Computed values

Compound  Symmetry  Case  Functional  Remark  Result
Pd$_5$SnP  P4/mmm, #123  -  DFT-PBEsol  -  formation energy -0.59 eV/atom
Bi2Fe3O7  P21  -  r2SCAN+rVV10  -  formation energy -1.44 eV/atom
Sr$_2$Sc$_2$O$_5$  P4/mmm, #123  -  v2-sregTM  doubtful  hole mass (harmonic mean over directions) 1.175 m_e
cubic barium zirconium oxide  Pm$\bar{3}$m, #221  V$_{Ba}$, at the chemical potential limit most favorable to the defect  r2SCAN with HSE06 band edges  -  formation energy with Fermi level at valence band top (charge +2) 3.57 eV; formation energy with Fermi level at valence band top (charge +1) 3.70 eV; formation energy with Fermi level at valence band top (charge -1) 4.52 eV; formation energy with Fermi level at valence band top (charge -2) 5.04 eV
MgCo3B2  P6/mmm  -  DFT (r2SCAN)  -  quadrupole coupling size (Co) 29.7 MHz; highest NQR line (Co) 6.34 MHz; field gradient Vzz (B) -0.06 ×10²¹ V/m²; field gradient's asymmetry (B) 0.00; quadrupole coupling size (B) 0.055 MHz; highest NQR line (B) 0.027 MHz
InGeTe$_3$  P$\bar{3}$1m, #162  -  r2SCAN+rVV10  -  exfoliation energy 16.7 meV/Å²; exfoliation energy 74 meV/atom; layer ionisation energy 5.54 eV; layer electron affinity 4.22 eV
Zr$_2$NiGa$_3$  Cm, #8  -  DFT (r2SCAN)  -  resistivity times mean free path along worst axis 22.5 ×10⁻¹⁶ Ω m²
Zn$_2$Mg$_2$SeTe$_3$  R3m, #160  -  MS1  -  calculated band gap 1.91 eV
Cs$_2$CoO$_3$(001) slab  Cmce, #64  outermost layer CsO, subsurface CsO and Co, from the bulk band edges  hybrid DFT (HSE06)  -  surface ionization energy 4.97 eV
Ti$_8$Mo$_2$Os  C2/m, #12  -  DFT (r2SCAN)  -  interband ε2 (3 eV) 21; interband ε2 (5 eV) 11
amorphous In–Sn–Hf–O (29 at.% In, 6.5 at.% Sn, 2.7 at.% Hf and 61.8 at.% O)  -  -  r2SCAN with HSE06's shift  a learned potential made the glass  calculated Tauc gap 2.280 eV; refractive index at 633 nm 2.105
TiVAs  P4/nmm  -  vdW-DF2  -  density of states within about 0.2 eV of the Fermi level 0.816 states/eV per atom